DFT results

Within r2SCAN meta-GGA, PdTaTi (P4/nmm, #129) is found to have a modulus of the tantalum nuclear quadrupole coupling e²Qq/h of 475 MHz, a frequency of the uppermost Ta NQR line of 102 MHz, a Pd-site Vzz of -3.29 ×10²¹ V/m², a Pd quadrupolar asymmetry parameter ηQ of 0.00, a modulus of the palladium nuclear quadrupole coupling e²Qq/h of 52.5 MHz and a frequency of the uppermost Pd NQR line of 15.7 MHz.
Within r2SCAN meta-GGA, Ga₄Ni₅Nb (P4/mmm, #123) is found to have an imaginary part of the interband dielectric function at 0.5 eV of 53, an imaginary part of the interband dielectric function at 0.75 eV of 26, an imaginary part of the interband dielectric function at 1 eV of 14, an imaginary part of the interband dielectric function at 1.25 eV of 10, an imaginary part of the interband dielectric function at 1.5 eV of 11 and an imaginary part of the interband dielectric function at 2 eV of 11.
Within r2SCAN+rVV10, Ir(111) on a Hf-ended SrHfO₃(010) substrate (remark: this method failed a lab check: a work of adhesion's change between two substrates) is found to have a separation work of 1.57 J/m^2, a work of adhesion (capped at twice the metal surface energy) of 1.57 J/m^2 and a Young–Dupré contact angle of 117 °.
Within r2SCAN meta-GGA, La2Ru2Si2B (C2/m) is found to have a formation energy from the elements of -0.82 eV per atom.